DFT results

Within r2SCAN, cesium uranium plutonium oxide (Cs₂U₃PuO₁₂) in R-3m is found to have a volume of the unit cell (hexagonal axes, 54 atoms) of 1060 Å³.

Within MACE-MPA-0 (machine-learned potential), the Ni-Cu-Sn compound Ni₃Cu₃Sn₂ in R-3m is found to have a unit cell volume (hexagonal axes) of 326.4 Å³, a number of atoms in the cell of 24 and a volume per atom of 13.60 Å³.

Within LDA, L12 Cu₃Ag is found to have a unit cell volume (Z = 1) of 48.78 Å³.

Within r2SCAN, cesium rubidium cadmium bromide (CsRbCd₂Br₆) in Fm-3m is found to have a unit cell volume of 1351 Å³ and a number of atoms in the cell of 40.

V₁₆ON in Cmmm was studied in HSE06, where its volume of the unit cell (Z = 2) equals 437.5 Å³ and its volume per atom equals 12.15 Å³.

lutetium fluoride (LuF₃) in R-3c was studied in r²SCAN+U+rVV10, where its unit cell volume (hexagonal axes) equals 388.6 Å³ and its number of atoms in the cell equals 24.

Ti3MnFe2 in P4/mmm was studied in r2SCAN, where its volume of the unit cell equals 78.21 Å³, its number of atoms in the cell equals 6 and its volume per atom equals 13.03 Å³.

potassium silver neptunium chloride (K₂AgNpCl₈) in P2/m was studied in r²SCAN+U, where its unit cell volume (Z = 1) equals 375.0 Å³.

Within r²SCAN+D3(BJ)-ATM, WNbSiN in Pmm2 is found to have a unit-cell volume (4 atoms) of 52.50 Å³ and a volume per atom of 13.13 Å³.

Within r2SCAN, In2GaAl2Sb5 in I-4m2 is found to have a unit cell volume of 631.8 Å³ and a number of formula units Z of 2.

cadmium carbide (Cd₂C) in Fm-3m was studied in PET-MAD-S 1.6 (machine-learned potential), where its unit cell volume equals 198.1 Å³ and its number of formula units Z equals 4.

zirconium tin oxide (Zr₃SnO₈) in P1 was studied in r2SCAN, where its cell volume equals 142.3 Å³ and its number of atoms in the cell equals 12.

Within PET-OMat-S (machine-learned potential), SiC in Iba2 is found to have a unit cell volume (Z = 8) of 162.0 Å³ and a volume per atom of 10.12 Å³.

Within vdW-DF3-opt1, YNi2GeP in I4mm is found to have a volume of the unit cell (10 atoms) of 147.0 Å³.

silver copper titanium telluride (Ag₂Cu₂TiTe₄) in I-42m was studied in r²SCAN0, where its cell volume equals 483.1 Å³ and its number of atoms in the cell equals 18.

NbO₂F in Cc was studied in HSE06+D3(BJ), where its conventional cell volume (16 atoms) equals 227.2 Å³.

zinc cadmium mercury sulfide (ZnCd₂HgS₄) in P-42m was studied in r²SCANh, where its unit cell volume equals 191.2 Å³ and its number of formula units Z equals 1.

Within PBEsol, BaCaPBr in R-3m is found to have a unit cell volume (hexagonal axes) of 779.9 Å³ and a number of atoms in the cell of 24.

Within Stillinger-Weber (force field), Cd₃Hg₂S₄Te in Imm2 is found to have a cell volume of 530.1 Å³ and a number of atoms in the cell of 20.

tantalum tungsten molybdenum silicide (Ta₂WMoSi₈) in Cmm2 was studied in PET-OMAD-S (machine-learned potential), where its volume of the unit cell equals 332.5 Å³, its number of formula units Z equals 2 and its volume per atom equals 13.85 Å³.

Within PET-OMAD-S (machine-learned potential), Sr2Ca2Pb2P2BiSb in Cm is found to have a volume of the unit cell of 619.4 Å³ and a number of formula units Z of 2.

Within r²SCAN+rVV10, Hf3Ni3Sb4 in I-43d is found to have a unit cell volume (40 atoms) of 732.0 Å³.

Within PBEsol+U, Ti₂GeO₆ in C222 is found to have a cell volume V of 342.8 Å³, a number of atoms in the cell of 18 and a volume per atom of 19.04 Å³.

Within AM05, BaMg4La in F-43m is found to have a unit cell volume of 718.4 Å³ and a number of formula units Z of 4.